First-principles data

HgZn2S3 (C2) by DFT-PBEsol -> lowest optical phonon frequency at Γ (imaginary shown as negative) 45.60 cm^-1, mean high-frequency relative permittivity 8.747, orientation-averaged phonon thermal conductivity at room temperature 3.049 W/mK, isotopically pure lattice thermal conductivity κ$_{pure}$ at room temperature, averaged over x, y and z 3.079 W/mK, direction-averaged n(0) 2.958
monoclinic AlGa$_3$PN$_3$ (Pm, monoclinic), under uniaxial strain of +1.6% in the [100] direction by DFT-r2SCAN -> lowest optical phonon frequency at Γ (imaginary shown as negative) 100.9 cm^-1
tetragonal Hg$_4$MgSTe$_4$ (I$\bar{4}$m2, tetragonal), +1.5% equibiaxial strain in (001), other strain components zero by DFT-PBEsol -> lowest optical phonon frequency at Γ (imaginary shown as negative) 16.57 cm^-1
MnCo (Pmma), at 4 GPa by DFT-HSE06 -> lowest optical phonon frequency at Γ (imaginary shown as negative) 164.7 cm^-1
monoclinic AsTe$_2$ (C2/m, monoclinic) by DFT-r2SCAN -> lowest optical phonon frequency at Γ (imaginary shown as negative) 30.05 cm^-1
tetragonal Au$_2$YSi$_2$ (I4/mmm, tetragonal), shear strain of +6.75% between the [110] and [001] directions by PET-MAD-S 1.6 (machine-learned potential) -> lowest optical phonon frequency at Γ (imaginary shown as negative) 42.68 cm^-1
tetragonal Ca$_2$Ba$_2$Sb$_2$O (I4/mmm, tetragonal) by DFT-PBEsol -> lowest optical phonon frequency at Γ (imaginary shown as negative) 60.19 cm^-1, orientation-averaged phonon thermal conductivity at room temperature 2.950 W/mK, lattice thermal conductivity κ$_⊥$ (normal to c) at room temperature 3.754 W/mK, isotopically pure lattice thermal conductivity κ$_{pure}$ at room temperature, averaged over x, y and z 2.967 W/mK
orthorhombic Ga$_2$LaSr (Amm2, orthorhombic) by DFT-PBEsol -> lowest optical phonon frequency at Γ (imaginary shown as negative) 80.68 cm^-1, total EPC strength λ 0.730, mean free path of electrons at room temperature 1.805 nm
rhombohedral ordered In$_{0.5}$Ga$_{0.5}$N (R$\bar{3}$m, rhombohedral), (10$\bar{1}$0)-plane biaxial strain: -0.8% by DFT-PBEsol -> lowest optical phonon frequency at Γ (imaginary shown as negative) 112.4 cm^-1
tetragonal PtMo$_2$Ti$_3$ (P4/mmm, tetragonal) by EAM (force field) -> lowest optical phonon frequency at Γ (imaginary shown as negative) 93.26 cm^-1
rhombohedral ZnPb$_3$S$_2$Se$_2$ (R3m, rhombohedral), at the lattice parameters of Pb$_3$CdS$_2$Se$_2$ by DFT-HSE06 -> lowest optical phonon frequency at Γ (imaginary shown as negative) -39.36 cm^-1
orthorhombic In$_3$IrLa$_4$ (Pmm2, orthorhombic) by DFT-r2SCAN -> lowest optical phonon frequency at Γ (imaginary shown as negative) -25.81 cm^-1
Sr2AgAs (R-3m) by PET-OMat-S (machine-learned potential) -> lowest optical phonon frequency at Γ (imaginary shown as negative) 60.66 cm^-1, orientation-averaged phonon thermal conductivity at room temperature 0.877 W/mK, lattice thermal conductivity κ$_⊥$ (normal to c) at room temperature 0.961 W/mK, κ$_L$,c(300 K) 0.709 W/mK, isotopically pure lattice thermal conductivity κ$_{pure}$ at room temperature, averaged over x, y and z 0.879 W/mK
tetragonal MgBa$_2$ (I4/mmm, tetragonal), at the lattice parameters of Ba$_2$Al by vdW-DF2 -> lowest optical phonon frequency at Γ (imaginary shown as negative) 60.94 cm^-1
hexagonal ZnAgHf (P$\bar{6}$m2, hexagonal) by DFT-PBEsol -> lowest optical phonon frequency at Γ (imaginary shown as negative) 82.66 cm^-1
monoclinic K$_2$HOCl (P2$_1$/m, monoclinic) by DFT-PBEsol -> lowest optical phonon frequency at Γ (imaginary shown as negative) 57.38 cm^-1, mean high-frequency relative permittivity 2.429, direction-averaged n(0) 1.558
monoclinic AgHTe (P2$_1$/m, monoclinic), at the lattice parameters of NaHTe by vdW-DF3-opt2 -> lowest optical phonon frequency at Γ (imaginary shown as negative) 45.86 cm^-1
MgCd3Se2Te2 (Cmm2) by PET-OMat-S (machine-learned potential) -> lowest optical phonon frequency at Γ (imaginary shown as negative) 37.51 cm^-1, orientation-averaged phonon thermal conductivity at room temperature 3.915 W/mK, isotopically pure lattice thermal conductivity κ$_{pure}$ at room temperature, averaged over x, y and z 3.978 W/mK
orthorhombic AlIn$_3$PAs$_3$ (Pmm2, orthorhombic), P = 2 GPa by PET-MAD-S 1.6 (machine-learned potential) -> lowest optical phonon frequency at Γ (imaginary shown as negative) 48.96 cm^-1
hexagonal AuNaSe (P6$_3$/mmc, hexagonal) by DFT (LDA) -> lowest optical phonon frequency at Γ (imaginary shown as negative) 18.03 cm^-1
orthorhombic PdPt$_4$Zr (Cmcm, orthorhombic) by PET-OMAD-S (machine-learned potential) -> lowest optical phonon frequency at Γ (imaginary shown as negative) 77.70 cm^-1
monoclinic Y$_6$P$_3$TeS$_2$ (C2/m, monoclinic), shear strain of +2.25% between the [100] and [010] directions by PET-OMAD-S (machine-learned potential) -> lowest optical phonon frequency at Γ (imaginary shown as negative) 98.90 cm^-1
2H delafossite silver aluminate, (0001)-plane biaxial strain: -1% by DFT-PBEsol -> lowest optical phonon frequency at Γ (imaginary shown as negative) 49.58 cm^-1, orientation-averaged phonon thermal conductivity at room temperature 49.12 W/mK, lattice thermal conductivity κ$_⊥$ (normal to c) at room temperature 54.39 W/mK, κ$_L$,c(300 K) 38.56 W/mK, isotopically pure lattice thermal conductivity κ$_{pure}$ at room temperature, averaged over x, y and z 49.75 W/mK
tetragonal In$_3$Ti (I4/mmm, tetragonal) by DFT-HSE06 -> lowest optical phonon frequency at Γ (imaginary shown as negative) 81.13 cm^-1